First-principles data

[DFT-r2SCAN] (010)-oriented Mg3HgS4 surface (space group Pmn21), MgHgS2 termination above Mg2S2: filled surface states above valence top = 0.13 eV, tensile surface stress averaged over directions = -0.1 N/m
[r²SCAN+rVV10 with HSE06 band edges] K4ZnAs2 (space group R-3m), oxygen-on-arsenic substitution, in the growth that favours it most (remark: further charges may be stable): formation energy with Fermi level in mid gap = 0.47 eV